Simulation summary

crystal  space group  functional  result
Sc6Ir3Cu2Ag  Immm  r2SCAN+SOC  unit cell volume 411.1 Å³; number of formula units Z 2
Mg3Rh4Ge  P4/mmm  r2SCAN  unit cell volume 113.9 Å³; number of formula units Z 1; volume per atom 14.24 Å³
MgZn3S2Se2  Cmm2  PBEsol  unit cell volume 345.4 Å³; number of formula units Z 2
Li3AgCl4  R-3m  PBEsol  unit cell volume (hexagonal axes) 415.8 Å³; number of formula units Z 3
Pd6SnAs  C2/m  PBEsol  unit cell volume (16 atoms) 244.4 Å³
D022 vanadium trialuminide  -  LDA  unit cell volume 111.0 Å³; number of formula units Z 2
TiTa  Cmmm  PBEsol  unit cell volume (4 atoms) 68.14 Å³
CoAuNi2Si4  Pm  SevenNet-l3i5 (machine-learned potential)  unit cell volume 106.7 Å³; number of formula units Z 1; volume per atom 13.34 Å³
TiZr2HfSi4  Pmm2  PET-OMat-S (machine-learned potential)  unit cell volume 138.5 Å³; number of formula units Z 1
ScSeO3Cl  P21/m  SevenNet-l3i5 (machine-learned potential)  unit cell volume 216.4 Å³; number of atoms in the cell 12
Ni3Sn2Bi2  C2/m  PBEsol  unit cell volume (14 atoms) 265.0 Å³
Zr4CuO2  Cmcm  PBEsol  unit cell volume (Z = 4) 413.8 Å³
In3B2PAs4  Imm2  r2SCAN  unit cell volume (Z = 2) 427.6 Å³
barium magnesium fluoride (BaMgF4)  Cmcm  r2SCAN  unit cell volume 340.8 Å³; number of formula units Z 4; volume per atom 14.20 Å³
Mg2Ru2O7  Fd-3m  PBEsol  unit cell volume (Z = 8) 962.1 Å³
MoPt7  P-6m2  EAM (force field)  unit cell volume 122.4 Å³; number of atoms in the cell 8
RbLi2ScSb2  P-3m1  PBEsol  unit cell volume 157.8 Å³; number of atoms in the cell 6
Hf6FeAs2  P-62m  mBEEF  unit cell volume (9 atoms) 162.1 Å³; volume per atom 18.01 Å³
Rb2TiSeS2  P-1  r2SCAN+rVV10  unit cell volume 384.7 Å³; number of atoms in the cell 12
ZnSb  P-1  r2SCAN+rVV10  unit cell volume (4 atoms) 102.6 Å³
PrHg4Cd2  I4/mmm  r2SCAN  unit cell volume (14 atoms) 329.8 Å³
distrontium cuprate (Sr2CuO3)  Immm  PBEsol  unit cell volume 170.5 Å³; number of formula units Z 2
CdHgS2  Cm  PBEsol  unit cell volume 402.7 Å³; number of formula units Z 4
Zn2SeTe  P3m1  PBE  unit cell volume 105.5 Å³; number of formula units Z 1